DFT results

crystal & space group & method & result \\
\hline
Sc6ZnP2 & P-62m & r2SCAN & per-atom electron population of the occupied Sc(3d) states 2.0; normalized first moment of the occupied Sc 3d projected density of states about E$_F$ -1.68 eV; per-atom electron population of the occupied Zn(3d) states 9.9; normalized first moment of the occupied Zn 3d projected density of states about E$_F$ -7.27 eV; per-atom electron population of the occupied P(3p) states 4.2; normalized first moment of the occupied P 3p projected density of states about E$_F$ -3.73 eV \\
Y$_2$Rb$_2$Te$_3$Se & P3m1 & r²SCAN+rVV10 & per-atom electron population of the occupied Rb(4p) states 6.0; normalized first moment of the occupied Rb 4p projected density of states about the VBM -11.32 eV; per-atom electron population of the occupied Y(4d) states 1.8; per-atom electron population of the occupied Te(5s) states 1.7; normalized first moment of the occupied Te 5s projected density of states about the VBM -10.11 eV; per-atom electron population of the occupied Te(5p) states 4.8 \\
TaTlSBr$_4$ & C2 & r²SCAN+rVV10 & per-atom electron population of the occupied Tl(6s) states 2.0; normalized first moment of the occupied Tl 6s projected density of states about the VBM -3.60 eV; per-atom electron population of the occupied Tl(6p) states 0.7; per-atom electron population of the occupied Ta(5d) states 3.5; per-atom electron population of the occupied S(3p) states 4.4; normalized first moment of the occupied S 3p projected density of states about the VBM -1.92 eV \\
SnTi$_6$N & R-3m & r2SCAN & per-atom electron population of the occupied Ti(3d) states 2.9; normalized first moment of the occupied Ti 3d projected density of states about E$_F$ -1.47 eV; per-atom electron population of the occupied Sn(5s) states 1.3; normalized first moment of the occupied Sn 5s projected density of states about E$_F$ -8.46 eV; per-atom electron population of the occupied Sn(5p) states 3.3; normalized first moment of the occupied Sn 5p projected density of states about E$_F$ -3.12 eV \\
In$_3$Au$_2$PtSc$_3$ & P-62m & r2SCAN & per-atom electron population of the occupied In(5s) states 1.2; normalized first moment of the occupied In 5s projected density of states about E$_F$ -6.13 eV; per-atom electron population of the occupied In(5p) states 2.5; normalized first moment of the occupied In 5p projected density of states about E$_F$ -2.92 eV \\
Sn$_2$Ag$_2$La & P2$_1$/m & r2SCAN & per-atom electron population of the occupied La(5d) states 2.1; normalized first moment of the occupied La 5d projected density of states about E$_F$ -2.04 eV; per-atom electron population of the occupied La(4f) states 0.2; normalized first moment of the occupied La 4f projected density of states about E$_F$ -1.32 eV; per-atom electron population of the occupied Ag(4d) states 9.8; normalized first moment of the occupied Ag 4d projected density of states about E$_F$ -5.26 eV \\
PdPaP$_2$ & I4/mmm & r2SCAN & per-atom electron population of the occupied Pa(6d) states 3.0; per-atom electron population of the occupied Pa(5f) states 1.8; normalized first moment of the occupied Pa 5f projected density of states about E$_F$ -1.58 eV; per-atom electron population of the occupied Pd(4d) states 9.2; normalized first moment of the occupied Pd 4d projected density of states about E$_F$ -3.43 eV; per-atom electron population of the occupied P(3p) states 3.3 \\
MoFe4Ru & F-43m & r2SCAN & per-atom electron population of the occupied Mo(4d) states 5.3; normalized first moment of the occupied Mo 4d projected density of states about E$_F$ -2.78 eV; per-atom electron population of the occupied Fe(3d) states 6.7; normalized first moment of the occupied Fe 3d projected density of states about E$_F$ -2.67 eV; per-atom electron population of the occupied Ru(4d) states 7.3; normalized first moment of the occupied Ru 4d projected density of states about E$_F$ -2.54 eV \\
PaCaF$_6$ & Fm-3m & r2SCAN & per-atom electron population of the occupied Pa(6d) states 1.1; normalized first moment of the occupied Pa 6d projected density of states about the VBM -7.19 eV; per-atom electron population of the occupied Pa(5f) states 1.7; normalized first moment of the occupied Pa 5f projected density of states about the VBM -2.57 eV; per-atom electron population of the occupied F(2p) states 5.5; normalized first moment of the occupied F 2p projected density of states about the VBM -6.52 eV \\
Ru$_4$YLaP$_4$ & P4/mmm & r2SCAN & per-atom electron population of the occupied Ru(4d) states 7.4; normalized first moment of the occupied Ru 4d projected density of states about E$_F$ -3.27 eV; per-atom electron population of the occupied P(3p) states 3.4; normalized first moment of the occupied P 3p projected density of states about E$_F$ -5.16 eV \\
Ga$_2$Bi$_2$BaO$_7$ & C2 & r2SCAN & per-atom electron population of the occupied Ba(5p) states 5.9; normalized first moment of the occupied Ba 5p projected density of states about the VBM -10.25 eV; per-atom electron population of the occupied Bi(6s) states 1.6; normalized first moment of the occupied Bi 6s projected density of states about the VBM -7.85 eV; per-atom electron population of the occupied Bi(6p) states 1.5; normalized first moment of the occupied Bi 6p projected density of states about the VBM -2.80 eV \\
InZn$_5$Cu$_6$ & Cmmm & r2SCAN & per-atom electron population of the occupied In(5p) states 3.3; normalized first moment of the occupied In 5p projected density of states about E$_F$ -3.93 eV \\
NaUO2(AsO4) & P-1 & r2SCAN & per-atom electron population of the occupied U(6d) states 1.7; normalized first moment of the occupied U 6d projected density of states about the VBM -3.20 eV; per-atom electron population of the occupied U(5f) states 2.6; normalized first moment of the occupied U 5f projected density of states about the VBM -1.68 eV; per-atom electron population of the occupied As(4s) states 0.6; normalized first moment of the occupied As 4s projected density of states about the VBM -8.21 eV \\
CdK$_2$CsBr$_5$ & I4/mcm & r²SCAN+rVV10 & per-atom electron population of the occupied Br(4p) states 5.7; normalized first moment of the occupied Br 4p projected density of states about the VBM -1.52 eV \\
Np$_2$PbRb$_2$Se$_6$ & C2/m & r²SCAN+rVV10 & per-atom electron population of the occupied Np(5f) states 3.9; normalized first moment of the occupied Np 5f projected density of states about the VBM -0.83 eV; per-atom electron population of the occupied Se(4p) states 4.6; normalized first moment of the occupied Se 4p projected density of states about the VBM -1.75 eV \\
Ga$_3$CuPt$_4$La$_2$ & P-4m2 & r2SCAN & per-atom electron population of the occupied Cu(3d) states 9.7; normalized first moment of the occupied Cu 3d projected density of states about E$_F$ -2.79 eV; per-atom electron population of the occupied Ga(4s) states 1.2; normalized first moment of the occupied Ga 4s projected density of states about E$_F$ -6.95 eV; per-atom electron population of the occupied Ga(4p) states 2.2; normalized first moment of the occupied Ga 4p projected density of states about E$_F$ -3.42 eV \\
Tl$_2$Ba$_4$O$_9$C & Cm & r2SCAN & per-atom electron population of the occupied Tl(6s) states 0.9; normalized first moment of the occupied Tl 6s projected density of states about the VBM -4.92 eV; per-atom electron population of the occupied Tl(6p) states 0.8; normalized first moment of the occupied Tl 6p projected density of states about the VBM -2.26 eV; per-atom electron population of the occupied Ba(5p) states 5.9; normalized first moment of the occupied Ba 5p projected density of states about the VBM -11.00 eV \\
Tm$_2$S$_3$ & Pnma & r2SCAN & per-atom electron population of the occupied Tm(5d) states 1.8; per-atom electron population of the occupied S(3p) states 4.7; normalized first moment of the occupied S 3p projected density of states about the VBM -2.47 eV \\
PuCaKF$_6$ & P-31c & r²SCAN+U & per-atom electron population of the occupied F(2p) states 5.6; normalized first moment of the occupied F 2p projected density of states about the VBM -5.09 eV \\
ReP$_2$H$_8$Br$_6$ & Fm-3m & r²SCAN+rVV10 & per-atom electron population of the occupied Re(5d) states 5.1; normalized first moment of the occupied Re 5d projected density of states about the VBM -2.69 eV; per-atom electron population of the occupied P(3p) states 3.1; normalized first moment of the occupied P 3p projected density of states about the VBM -6.11 eV; per-atom electron population of the occupied H(1s) states 0.7; normalized first moment of the occupied H 1s projected density of states about the VBM -6.12 eV \\
PaHg$_2$TlCl$_6$ & Fm-3m & r²SCAN+rVV10 & per-atom electron population of the occupied Tl(6s) states 1.9; normalized first moment of the occupied Tl 6s projected density of states about the VBM -3.57 eV; per-atom electron population of the occupied Tl(6p) states 0.7; per-atom electron population of the occupied Hg(5d) states 10; normalized first moment of the occupied Hg 5d projected density of states about the VBM -3.63 eV; per-atom electron population of the occupied Pa(6d) states 2.5 \\
W$_2$ZrO$_8$ & Pmn2$_1$ & r2SCAN & per-atom electron population of the occupied Zr(4d) states 1.6; normalized first moment of the occupied Zr 4d projected density of states about the VBM -3.26 eV; per-atom electron population of the occupied W(5d) states 3.1; normalized first moment of the occupied W 5d projected density of states about the VBM -3.62 eV; per-atom electron population of the occupied O(2p) states 4.8; normalized first moment of the occupied O 2p projected density of states about the VBM -2.06 eV \\
AgP$_2$ & C2/m & r2SCAN & per-atom electron population of the occupied Ag(4d) states 9.8; normalized first moment of the occupied Ag 4d projected density of states about E$_F$ -4.73 eV; per-atom electron population of the occupied P(3p) states 3.5; normalized first moment of the occupied P 3p projected density of states about E$_F$ -4.57 eV \\
monoclinic wolframite-type CuWO4 & P2/c & r2SCAN & per-atom electron population of the occupied Cu(3d) states 9.2; normalized first moment of the occupied Cu 3d projected density of states about the VBM -2.18 eV; per-atom electron population of the occupied W(5d) states 3.1; normalized first moment of the occupied W 5d projected density of states about the VBM -5.07 eV; per-atom electron population of the occupied O(2p) states 4.9; normalized first moment of the occupied O 2p projected density of states about the VBM -3.66 eV \\
Ag3Sc2GeSe6 & C2/m & r2SCAN & per-atom electron population of the occupied Se(4p) states 4.7; normalized first moment of the occupied Se 4p projected density of states about E$_F$ -2.91 eV \\
Pt4Sn12Bi & Im-3 & r2SCAN & per-atom electron population of the occupied Pt(5d) states 9.0; normalized first moment of the occupied Pt 5d projected density of states about E$_F$ -3.74 eV; per-atom electron population of the occupied Sn(5s) states 1.6; normalized first moment of the occupied Sn 5s projected density of states about E$_F$ -7.00 eV; per-atom electron population of the occupied Sn(5p) states 2.4; normalized first moment of the occupied Sn 5p projected density of states about E$_F$ -3.01 eV \\
Na2BiInBr6 & R3 & r²SCAN+rVV10 & per-atom electron population of the occupied Br(4p) states 5.5; normalized first moment of the occupied Br 4p projected density of states about the VBM -2.44 eV \\
Al$_3$Cu$_2$ & P-3m1 & r2SCAN & per-atom electron population of the occupied Cu(3d) states 9.7; normalized first moment of the occupied Cu 3d projected density of states about E$_F$ -4.77 eV; per-atom electron population of the occupied Al(3p) states 2.4; normalized first moment of the occupied Al 3p projected density of states about E$_F$ -4.37 eV \\
SnTiCu$_2$ & P4/mmm & r2SCAN & per-atom electron population of the occupied Sn(5p) states 3.2; normalized first moment of the occupied Sn 5p projected density of states about E$_F$ -3.55 eV \\
YCo2BP & I4mm & r2SCAN & per-atom electron population of the occupied P(3p) states 3.7; normalized first moment of the occupied P 3p projected density of states about E$_F$ -4.90 eV \\
Pb$_2$Cs$_3$I$_3$Cl$_4$ & Immm & r²SCAN+rVV10 & per-atom electron population of the occupied Cs(5p) states 6.0; normalized first moment of the occupied Cs 5p projected density of states about the VBM -8.04 eV; per-atom electron population of the occupied Pb(6s) states 2.0; normalized first moment of the occupied Pb 6s projected density of states about the VBM -6.86 eV; per-atom electron population of the occupied Pb(6p) states 1.5; per-atom electron population of the occupied I(5p) states 5.5 \\
NbYSi & I4/mmm & r2SCAN & per-atom electron population of the occupied Y(4d) states 2.1; normalized first moment of the occupied Y 4d projected density of states about E$_F$ -1.76 eV; per-atom electron population of the occupied Nb(4d) states 4.3; normalized first moment of the occupied Nb 4d projected density of states about E$_F$ -1.91 eV; per-atom electron population of the occupied Si(3p) states 3.0; normalized first moment of the occupied Si 3p projected density of states about E$_F$ -2.47 eV \\